| Crystal | Space group | Case | Method | Remark | Result |
|---|---|---|---|---|---|
| monoclinic Cu2CdGeTe2Se2 | C2 | Sb on the Ge site (Sb_{Ge}) | r2SCAN+rVV10 with HSE06 band edges | - | ZPL energy for hole capture by the 0 charge state 0.50 eV; structural relaxation energy after a defect of charge 0 captures a hole 0.13 eV; average phonon energy for hole capture in charge state 0 12 meV; lower-bound estimate of the Huang–Rhys parameter S for hole trapping in charge state 0 11.0; classical barrier ΔEb for non-radiative hole capture in the 0 charge state 0.25 eV; free-to-bound emission peak (radiative hole capture, initial q = 0) 0.37 eV |
| tetragonal InSnO2F | P4mm | - | r2SCAN+rVV10 and r2SCAN | - | stiffness coefficient c11 141 GPa; stiffness coefficient c12 69.9 GPa; stiffness coefficient c13 49.1 GPa; stiffness coefficient c33 63.4 GPa; stiffness coefficient c44 12.5 GPa; stiffness coefficient c66 82.1 GPa |
| MnIn2SbSe6 | C2/c | - | r2SCAN+rVV10 | - | spontaneous magnetization 0.17 T; spin polarization at the Fermi level 97 % |
| orthorhombic HfNbMn3Ge4 | Fmm2 | - | BEEF-vdW | - | mean density of states in a window of roughly ±0.2 eV centred on EF 0.564 states/eV per atom; spin polarisation of the electronic states near the Fermi level 4.19 %; highest spin moment of any atom 1.970 μ_B |
| orthorhombic Sr3PdAs2 | Pnma | Br in an interstitial position (Br_{i}) | a hydrogen-like model (on r2SCAN+rVV10's band mass) | a hydrogen-like estimate | acceptor CTL w.r.t. VBM 0.02 eV; min(ET − EV, EC − ET) for the deepest defect level 0.02 eV |
| monoclinic ordered In0.6Ga0.4P0.4Sb0.6 | C2 | biaxially strained by +0.8% in the (010) plane | DFT-PBEsol | - | minimum optical phonon frequency ω_min at the Γ point (imaginary modes negative) 57.23 cm^-1 |
| orthorhombic K2TiSeS2 | Cmcm | - | r2SCAN+rVV10 | - | K-site Vzz 1.51 ×10²¹ V/m²; EFG asymmetry parameter η at the K site 0.96; absolute value of eQV_zz/h at the potassium nucleus 2.20 MHz; highest K NQR frequency 1.26 MHz; Ti-site Vzz 2.17 ×10²¹ V/m²; EFG asymmetry parameter η at the Ti site 0.72 |
| triclinic Y6IrI10 | P-1 | 193Ir Mössbauer parameters | r2SCAN+rVV10 | - | Ir IS vs. Ir metal 3.36 mm/s |
| tetragonal ordered LaPt2As0.5P1.5 | P-4m2 | - | DFT-r2SCAN | - | La 5d orbital occupancy per atom 2.2; La 5d-band center vs. EF (occupied states) -3.33 eV; La 4f orbital occupancy per atom 0.2; La 4f-band center vs. EF (occupied states) -2.27 eV; Pt 5d orbital occupancy per atom 8.8; Pt 5d-band center vs. EF (occupied states) -4.13 eV |
| orthorhombic CsNaSbClF6 | Cmc21 | - | DFT-r2SCAN | - | self-trapping energy EST for electrons 1.26 eV; self-trapped electron level depth 3.07 eV; self-trapping energy EST of an electron polaron on a metal or metalloid atom 1.26 eV |
| Sr2Au7Sn | P-4m2 | - | DFT-r2SCAN | - | Sr-site Vzz 4.14 ×10²¹ V/m²; EFG asymmetry parameter η at the Sr site 0.19; absolute value of eQV_zz/h at the strontium nucleus 30.5 MHz; highest Sr NQR frequency 5.07 MHz; Sn-site Vzz -14.3 ×10²¹ V/m²; EFG asymmetry parameter η at the Sn site 0.00 |
| monoclinic In4P6N12S | Cm | - | DFT-r2SCAN | - | n (E ∥ b) 2.314; RI for light linearly polarised in the direction θ = 88° (from z), φ = 180° (from x) 2.330; RI for light linearly polarised in the direction θ = 2° (from z), φ = 0° (from x) 2.404 |
| monoclinic AsPO5 | C2/c | - | r2SCAN shifted to the HSE06 gap | - | photon energy at which the direct absorption coefficient reaches 1 μm⁻¹ 5.21 eV; computed offset of the absorption onset above the band gap 0.41 eV; photon energy at which the direct absorption coefficient reaches 10 μm⁻¹ 5.70 eV; 589 nm absorption coefficient due to k-conserving transitions 0.00 per μm; η_max of an ideal 0.5 μm thick solar cell (direct transitions only) 0.0 % |
| Ga-III | I4/mmm | (110) surface, 18.0 Å film | DFT-r2SCAN | - | mean nearest-neighbour (NN) spacing 2.795 Å; z_max − z_min of the slab's atomic positions 15.88 Å; shortest interatomic distance d_min 2.782 Å |
| tetragonal BaMgAgAs2 | I-4m2 | - | DFT-r2SCAN | - | CIELAB lightness 64; CIE 1976 a* coordinate -2; b* -2; C* value in CIELAB color space 3 |
| orthorhombic Ni(O2)2F2 | Pca21 | - | r2SCAN+rVV10 and HSE06 | - | stiffness coefficient c44 4.7 GPa; stiffness coefficient c55 9.6 GPa; stiffness coefficient c66 5.7 GPa |
| Bi (0001) on SrN2O6 (110) | - | - | r2SCAN+rVV10 | this method failed a lab check: work of separation | ideal work of separation 0.204 J/m² |
| monoclinic Pd8SiAs2 | C2/m | - | DFT-r2SCAN | metallic, and in good metals electrons carry most of the heat | Pugh's ductility index (B/G) 5.70; longitudinal speed of sound 4.42 km/s; transverse speed of sound 1.67 km/s; mean acoustic wave velocity 1.89 km/s; Debye temperature TD 228 K; minimum lattice thermal conductivity 0.71 W/m·K |
| hexagonal NdDyH2I4 | P-6m2 | - | r2SCAN+rVV10 | 4f levels left out | convex hull distance ΔE_hull 6 meV atom⁻¹; ρ_calc 6.19 g/cm^3; ΔHf (incl. SOC) -1.400 eV atom⁻¹ |
| monoclinic C13H10ClI2N | C2/c | - | r2SCAN+rVV10 | - | electron effective mass at 13° from the normal to the bc plane 0.73 m₀; electron effective mass me* at 13° from c 3.2 m₀ |
| orthorhombic HfNb3 | Immm | - | DFT-r2SCAN | - | Im ε_inter at ħω = 3 eV 16; Im ε_inter at ħω = 5 eV 15 |
| K2NaAlP2 | Ibam | holes | r2SCAN + SOC | - | thermoelectric power at 900 K and a carrier density of 1e+18 cm⁻³ 751 uV/K; thermoelectric power at 900 K and a carrier density of 1e+19 cm⁻³ 553 uV/K; thermoelectric power at 900 K and a carrier density of 1e+20 cm⁻³ 355 uV/K; thermoelectric power at 900 K and a carrier density of 1e+21 cm⁻³ 165 uV/K |
| rhombohedral Ca3MgC4N8 | R-3m | - | DFT-PBEsol | - | εs 8.5 |
| hexagonal Sc5Sn3 | P63/mcm | - | DFT-r2SCAN | - | product of resistivity and electron mean free path along the least favourable axis 39.7 ×10⁻¹⁶ Ω m² |
| monoclinic MgCoSi2O6 | C2/c | - | r2SCAN+U | - | convex hull distance ΔE_hull 20 meV atom⁻¹; ρ_calc 3.82 g/cm^3 |
| tetragonal ordered NaBa0.5Sr0.5P | P-4m2 | - | DFT-PBEsol | - | minimum optical phonon frequency ω_min at the Γ point (imaginary modes negative) 69.43 cm^-1; average ε∞ 6.429; orientationally averaged refractive index in the long-wavelength limit 2.536 |
| orthorhombic BaMgPt2O6 | Amm2 | - | DFT-PBEsol | - | minimum optical phonon frequency ω_min at the Γ point (imaginary modes negative) 77.31 cm^-1 |
| monoclinic WO(AsO4) | C2/c | - | r2SCAN+U shifted to the HSE06 gap | - | computed offset of the absorption onset above the band gap 0.34 eV; photon energy at which the direct absorption coefficient reaches 10 μm⁻¹ 3.83 eV; 589 nm absorption coefficient due to k-conserving transitions 1.5 per μm; η_max of an ideal 0.5 μm thick solar cell (direct transitions only) 19.0 % |
| HfSiO4 (100) with an Ir (111) overlayer | - | - | r2SCAN+rVV10 with HSE06 band edges | - | electron injection barrier 3.14 eV |
| low-temperature phase MnBi | - | - | G₀W₀@PBEsol | - | G0W0/PBEsol hot-electron lifetime at 2 eV 2.2 fs; inelastic mean free path λ for electrons at 2 eV from one-shot GW with a PBEsol starting point 1.2 nm; inelastic mean free path λ for electrons at 5 eV from one-shot GW with a PBEsol starting point 1.0 nm; inelastic lifetime τ of 2 eV holes from PBEsol-based G0W0 5.5 fs; hole inelastic mean free path at 2 eV (G0W0 on top of PBEsol) 1.7 nm; IMFP of majority-spin electrons relative to minority-spin electrons at 2 eV (single-shot GW, PBEsol orbitals) 7.3 |
| orthorhombic CrNi2Si3 | Pmc21 | - | DFT-r2SCAN | - | density of states at the Fermi level 0.24 per eV per atom |
| LaTiGe | I4/mmm | - | DFT-r2SCAN | - | unscreened plasma frequency 2.32 eV; rms Fermi velocity ⟨v_F²⟩^(1/2) 3.30 ×10⁵ m/s; λ × ρ0 32.3 ×10⁻¹⁶ Ω m²; minimum unscreened plasma frequency 1.25 eV; plasma frequency along the direction where it is highest 2.70 eV; product of resistivity and electron mean free path along the most favourable axis 23.9 ×10⁻¹⁶ Ω m² |